We ran r2SCAN+rVV10 on amorphous Sn36In35Zr17Zn12 oxide (remark: a learned potential made the glass) and found that its average Born dynamical charge of indium is 3.35 e, its average Born dynamical charge of oxygen is -2.20 e, its average Born dynamical charge of tin is 4.06 e, its average Born dynamical charge of zinc is 2.25 e and its average Born dynamical charge of zirconium is 4.94 e.

We ran r2SCAN+rVV10 on amorphous In44Ga30Zr26 oxide (remark: a learned potential made the glass) and found that its average Born dynamical charge of gallium is 3.02 e, its average Born dynamical charge of indium is 3.34 e, its average Born dynamical charge of oxygen is -2.24 e and its average Born dynamical charge of zirconium is 4.91 e.

We ran r2SCAN+rVV10 on amorphous Si73Al27 oxynitride with 73% N (remark: a learned potential made the glass) and found that its average Born dynamical charge of aluminum is 2.82 e, its average Born dynamical charge of nitrogen is -2.38 e, its average Born dynamical charge of oxygen is -2.03 e and its average Born dynamical charge of silicon is 3.25 e.

When amorphous Al87Si13 oxide is calculated with r2SCAN+rVV10 (remark: a learned potential made the glass), the average Born dynamical charge of aluminum is 2.76 e, the average Born dynamical charge of oxygen is -1.80 e and the average Born dynamical charge of silicon is 3.15 e.

We ran r2SCAN+rVV10 on amorphous Al0.5N0.5 (remark: a learned potential made the glass) and found that its average Born dynamical charge of aluminum is 2.60 e and its average Born dynamical charge of nitrogen is -2.60 e.

When amorphous Ti0.56Ta0.44O2.22 is calculated with r2SCAN+rVV10 (remark: a learned potential made the glass), the average Born dynamical charge of oxygen is -2.61 e, the average Born dynamical charge of tantalum is 6.54 e and the average Born dynamical charge of titanium is 5.18 e.

When amorphous SiLaOxNy (Si:La = 63:37, O:N = 70:30) is calculated with r2SCAN+rVV10 (remark: a learned potential made the glass), the average Born dynamical charge of lanthanum is 4.04 e, the average Born dynamical charge of nitrogen is -2.43 e, the average Born dynamical charge of oxygen is -2.11 e and the average Born dynamical charge of silicon is 3.17 e.

We ran r2SCAN+rVV10 on amorphous Sn0.72Ga0.28O1.86 (remark: a learned potential made the glass) and found that its average Born dynamical charge of gallium is 3.11 e, its average Born dynamical charge of oxygen is -2.06 e and its average Born dynamical charge of tin is 4.11 e.

When amorphous Sc50Y50 oxide is calculated with r2SCAN+rVV10 (remark: a learned potential made the glass), the average Born dynamical charge of oxygen is -2.45 e, the average Born dynamical charge of scandium is 3.59 e and the average Born dynamical charge of yttrium is 3.75 e.

When amorphous La0.41Zr0.3Ta0.29O1.94 is calculated with r2SCAN+rVV10 (remark: a learned potential made the glass), the average Born dynamical charge of lanthanum is 4.31 e, the average Born dynamical charge of oxygen is -2.56 e, the average Born dynamical charge of tantalum is 5.75 e and the average Born dynamical charge of zirconium is 5.04 e.

We ran r2SCAN+rVV10 on amorphous B0.68Y0.17Si0.15O1.575 (remark: a learned potential made the glass) and found that its average Born dynamical charge of boron is 2.30 e, its average Born dynamical charge of oxygen is -1.69 e, its average Born dynamical charge of silicon is 3.27 e and its average Born dynamical charge of yttrium is 3.64 e.

When amorphous (TeO2)0.8(Li2O)0.05(Nb2O5)0.15 is calculated with r2SCAN+rVV10 (remark: a learned potential made the glass), the average Born dynamical charge of lithium is 1.18 e, the average Born dynamical charge of niobium is 5.99 e, the average Born dynamical charge of oxygen is -2.24 e and the average Born dynamical charge of tellurium is 4.33 e.

When amorphous Zr36La26Nb23Y15 oxide is calculated with r2SCAN+rVV10 (remark: a learned potential made the glass), the average Born dynamical charge of lanthanum is 4.33 e, the average Born dynamical charge of niobium is 5.67 e, the average Born dynamical charge of oxygen is -2.54 e, the average Born dynamical charge of yttrium is 3.90 e and the average Born dynamical charge of zirconium is 5.07 e.

When amorphous N0.52Si0.48 (mass density 2.982 g cm⁻³) is calculated with r2SCAN+rVV10 (remark: a learned potential made the glass), the average Born dynamical charge of nitrogen is -2.69 e and the average Born dynamical charge of silicon is 2.92 e.

We ran r2SCAN+rVV10 on amorphous As17Ge35Se48 (remark: a learned potential made the glass) and found that its average Born dynamical charge of arsenic is 0.14 e, its average Born dynamical charge of germanium is 2.15 e and its average Born dynamical charge of selenium is -1.62 e.

We ran r2SCAN+rVV10 on amorphous Si58P16Ti15B11 oxide (remark: a learned potential made the glass; the cells have voids) and found that its average Born dynamical charge of boron is 2.27 e, its average Born dynamical charge of oxygen is -1.69 e, its average Born dynamical charge of phosphorus is 3.64 e, its average Born dynamical charge of silicon is 3.42 e and its average Born dynamical charge of titanium is 4.06 e.

When amorphous SiBAlOxNy (Si:B:Al = 57:31:12, O:N = 85:15) is calculated with r2SCAN+rVV10 (remark: a learned potential made the glass), the average Born dynamical charge of aluminum is 2.69 e, the average Born dynamical charge of boron is 2.11 e, the average Born dynamical charge of nitrogen is -1.89 e, the average Born dynamical charge of oxygen is -1.66 e and the average Born dynamical charge of silicon is 3.23 e.

We ran r2SCAN+rVV10 on amorphous Zn0.52In0.33Si0.15O1.315 (remark: a learned potential made the glass) and found that its average Born dynamical charge of indium is 3.18 e, its average Born dynamical charge of oxygen is -2.00 e, its average Born dynamical charge of silicon is 3.18 e and its average Born dynamical charge of zinc is 2.10 e.

We ran r2SCAN+rVV10 on amorphous O0.6Sc0.4 (remark: a learned potential made the glass) and found that its average Born dynamical charge of oxygen is -2.48 e and its average Born dynamical charge of scandium is 3.72 e.

When amorphous AlSiOxNy (Al:Si = 57:43, O:N = 51:49) is calculated with r2SCAN+rVV10 (remark: a learned potential made the glass), the average Born dynamical charge of aluminum is 2.78 e, the average Born dynamical charge of nitrogen is -2.30 e, the average Born dynamical charge of oxygen is -1.98 e and the average Born dynamical charge of silicon is 3.16 e.

We ran r2SCAN+rVV10 on amorphous LaAlOxNy (La:Al = 52:48, O:N = 82:18) (remark: a learned potential made the glass) and found that its average Born dynamical charge of aluminum is 2.54 e, its average Born dynamical charge of lanthanum is 3.99 e, its average Born dynamical charge of nitrogen is -2.70 e and its average Born dynamical charge of oxygen is -2.32 e.

When amorphous Zn57Sn43 oxide is calculated with r2SCAN+rVV10 (remark: a learned potential made the glass), the average Born dynamical charge of oxygen is -2.07 e, the average Born dynamical charge of tin is 3.98 e and the average Born dynamical charge of zinc is 2.19 e.

When amorphous Mg0.38Al0.31Si0.31O1.465 is calculated with r2SCAN+rVV10 (remark: a learned potential made the glass), the average Born dynamical charge of aluminum is 2.65 e, the average Born dynamical charge of magnesium is 2.02 e, the average Born dynamical charge of oxygen is -1.74 e and the average Born dynamical charge of silicon is 3.05 e.

When amorphous Ti0.83Bi0.17O1.915 is calculated with r2SCAN+rVV10 (remark: a learned potential made the glass), the average Born dynamical charge of bismuth is 4.77 e, the average Born dynamical charge of oxygen is -2.71 e and the average Born dynamical charge of titanium is 5.27 e.

When amorphous SiAlHfOxNy (Si:Al:Hf = 50:32:18, O:N = 50:50) is calculated with r2SCAN+rVV10 (remark: a learned potential made the glass), the average Born dynamical charge of aluminum is 2.80 e, the average Born dynamical charge of hafnium is 4.40 e, the average Born dynamical charge of nitrogen is -2.43 e, the average Born dynamical charge of oxygen is -2.05 e and the average Born dynamical charge of silicon is 3.23 e.

We ran r2SCAN+rVV10 on amorphous HfLaOxNy (Hf:La = 74:26, O:N = 73:27) (remark: a learned potential made the glass) and found that its average Born dynamical charge of hafnium is 4.75 e, its average Born dynamical charge of lanthanum is 4.32 e, its average Born dynamical charge of nitrogen is -3.22 e and its average Born dynamical charge of oxygen is -2.66 e.

We ran r2SCAN+rVV10 on amorphous B56La37Si7 oxide (remark: a learned potential made the glass) and found that its average Born dynamical charge of boron is 2.22 e, its average Born dynamical charge of lanthanum is 4.01 e, its average Born dynamical charge of oxygen is -1.92 e and its average Born dynamical charge of silicon is 3.18 e.

We ran r2SCAN+rVV10 on amorphous As41Ge22S37 (remark: a learned potential made the glass) and found that its average Born dynamical charge of arsenic is 0.23 e, its average Born dynamical charge of germanium is 2.38 e and its average Born dynamical charge of sulfur is -1.66 e.

We ran r2SCAN+rVV10 on amorphous Ta0.62Nb0.24La0.14O2.36 (remark: a learned potential made the glass) and found that its average Born dynamical charge of lanthanum is 4.52 e, its average Born dynamical charge of niobium is 5.91 e, its average Born dynamical charge of oxygen is -2.47 e and its average Born dynamical charge of tantalum is 6.13 e.

When amorphous Hf0.5Lu0.28La0.22O1.75 is calculated with r2SCAN+rVV10 (remark: a learned potential made the glass), the average Born dynamical charge of hafnium is 4.80 e, the average Born dynamical charge of lanthanum is 4.22 e, the average Born dynamical charge of lutetium is 3.69 e and the average Born dynamical charge of oxygen is -2.49 e.

When amorphous Si61Y39 oxynitride with 31% N is calculated with r2SCAN+rVV10 (remark: a learned potential made the glass), the average Born dynamical charge of nitrogen is -2.41 e, the average Born dynamical charge of oxygen is -2.04 e, the average Born dynamical charge of silicon is 3.17 e and the average Born dynamical charge of yttrium is 3.67 e.

When amorphous Zn0.56Si0.24In0.12Ga0.08O1.34 is calculated with r2SCAN+rVV10 (remark: a learned potential made the glass), the average Born dynamical charge of gallium is 2.80 e, the average Born dynamical charge of indium is 3.15 e, the average Born dynamical charge of oxygen is -1.90 e, the average Born dynamical charge of silicon is 3.20 e and the average Born dynamical charge of zinc is 2.09 e.